DFT results

Within r²SCAN+rVV10, USb2O6 in C2/m, monoclinic is found to have an isochoric heat capacity CV at T = 50 K of 39.6 J/(mol K), an isochoric heat capacity CV at T = 100 K of 89.1 J/(mol K), an isochoric heat capacity CV at T = 200 K of 147.6 J/(mol K), an isochoric heat capacity CV at T = 298 K of 177.3 J/(mol K), an isochoric heat capacity CV at T = 600 K of 209.7 J/(mol K) and an isochoric heat capacity CV at T = 1000 K of 218.7 J/(mol K).
Within DFT-r2SCAN, Ca2MnRh2 in Immm is found to have an energy above the convex hull of 0.0 meV/atom, an E_coh per atom of 4.06 eV/atom, a N(EF) of 0.41 per eV per atom, an unrenormalised electronic heat capacity coefficient of 4.80 mJ/(mol K²) and a mass per unit volume of 5.49 g/cm3.
Within PBEsol+DMFT, titanium bismuth antimonide (Ti2BiSb3) in Fmm2, orthorhombic (-0.5% biaxial strain parallel to (001)) is found to have a linear specific heat coefficient γ of 4.638 mJ/(mol K²).
Within DFT-r2SCAN, yttrium gold silicide (Y4Au3Si) in Pmm2, orthorhombic is found to have an energy above the convex hull of 32 meV/atom, an E_coh per atom of 4.84 eV/atom, a N(EF) of 0.56 per eV per atom, an unrenormalised electronic heat capacity coefficient of 10.56 mJ/(mol K²), a mass per unit volume of 8.55 g/cm3 and a formation enthalpy with spin-orbit coupling of -0.946 eV/atom.
Pr4CoNi intermetallic in Pmc21, orthorhombic was studied in r²SCAN, quasi-harmonic to first order, at constant pressure, with the electrons' part, if any, where its r2SCAN-calculated heat capacity Cp at 300 K equals 152.4 J/(mol K).
Experiment gives Ni3P (I-4) a Sommerfeld coefficient of 5.76 mJ/(mol K²) (single crystal). trinickel phosphide in Cmcm, orthorhombic was studied in DFT-r2SCAN, where its electron–phonon mass-enhancement parameter λ equals 0.17, its Σλ_ν/λ for the three lowest phonon branches (ν = 1–3) equals 29 %, its critical temperature for superconductivity equals 0.00 K, its superconducting critical temperature Tc (anisotropic calculation) equals 0.00 K, its phonon-enhanced Sommerfeld coefficient equals 4.3 mJ/(K² mol of formula units) and its total density of states at EF (spin up + spin down) equals 0.39 per eV per atom.
strontium manganese nitride (Sr3MnN4) in P1, triclinic was studied in DFT-r2SCAN, where its energy above the convex hull equals 84 meV/atom, its E_coh per atom equals 4.26 eV/atom, its N(EF) equals 0.25 per eV per atom, its unrenormalised electronic heat capacity coefficient equals 4.64 mJ/(mol K²) and its mass per unit volume equals 4.70 g/cm3.
NiCu6 intermetallic in P-1, triclinic was studied in PBEsol+DMFT, where its linear specific heat coefficient γ equals 8.638 mJ/(mol K²).
bismuth indium selenide (BiInSe2) in R3m, rhombohedral was studied in r²SCAN+rVV10, where its vibrational entropy S_vib at T = 50 K equals 42.4 J/(mol K), its vibrational entropy S_vib at T = 100 K equals 94.4 J/(mol K), its vibrational entropy S_vib at T = 200 K equals 158.0 J/(mol K), its vibrational entropy S_vib at T = 298 K equals 196.8 J/(mol K), its vibrational entropy S_vib at T = 600 K equals 266.0 J/(mol K) and its vibrational entropy S_vib at T = 1000 K equals 316.8 J/(mol K).
Within PET-OMAD-S (machine-learned potential), CoPd2Al3 intermetallic in P-3m1, trigonal is found to have an isotropically averaged linear thermal expansion coefficient (TEC) at 300 K of 13.04 ppm/°C, a Gruneisen gamma at 300 K of 2.234, a Cp at 300 K of 140.10 J/(mol K) and an entropy at 298.15 K of 178.62 J/(mol K).
Sr3Ca2Mg4 intermetallic in P-3m1, trigonal was studied in DFT-r2SCAN, where its energy above the convex hull equals 72 meV/atom, its E_coh per atom equals 1.84 eV/atom, its N(EF) equals 0.91 per eV per atom, its unrenormalised electronic heat capacity coefficient equals 19.44 mJ/(mol K²) and its mass per unit volume equals 2.23 g/cm3.
Within DFT-r2SCAN, copper zinc selenide (CuZnSe2) in Cm, monoclinic is found to have an energy above the convex hull of 48 meV/atom, an E_coh per atom of 3.08 eV/atom, a N(EF) of 0.52 per eV per atom, an unrenormalised electronic heat capacity coefficient of 4.92 mJ/(mol K²) and a mass per unit volume of 5.56 g/cm3.
Ho2ReC2 in Pnma was studied in DFT-r2SCAN (remark: 4f levels left out), where its energy above the convex hull equals 0.0 meV/atom, its N(EF) equals 0.37 per eV per atom, its unrenormalised electronic heat capacity coefficient equals 4.30 mJ/(mol K²), its mass per unit volume equals 11.06 g/cm3 and its formation enthalpy with spin-orbit coupling equals -0.576 eV/atom.
Ho3CuSiS7 in P63, hexagonal was studied in DFT-r2SCAN, where its vibrational entropy S_vib at T = 50 K equals 36 J/(mol K), its vibrational entropy S_vib at T = 100 K equals 114 J/(mol K), its vibrational entropy S_vib at T = 200 K equals 252 J/(mol K), its vibrational entropy S_vib at T = 298 K equals 353 J/(mol K), its vibrational entropy S_vib at T = 600 K equals 548 J/(mol K) and its vibrational entropy S_vib at T = 1000 K equals 698 J/(mol K).
LaY2P3 in P-3m1 was studied in DFT-r2SCAN, where its energy above the convex hull equals 16 meV/atom, its E_coh per atom equals 5.56 eV/atom, its N(EF) equals 0.06 per eV per atom, its unrenormalised electronic heat capacity coefficient equals 0.84 mJ/(mol K²) and its mass per unit volume equals 4.62 g/cm3.
Within DFT-r2SCAN, Bi2TeO6 in P21/c, monoclinic is found to have an isochoric heat capacity CV at T = 50 K of 44.1 J/(mol K), an isochoric heat capacity CV at T = 100 K of 81.9 J/(mol K), an isochoric heat capacity CV at T = 200 K of 139.5 J/(mol K), an isochoric heat capacity CV at T = 298 K of 173.7 J/(mol K), an isochoric heat capacity CV at T = 600 K of 208.8 J/(mol K) and an isochoric heat capacity CV at T = 1000 K of 218.7 J/(mol K).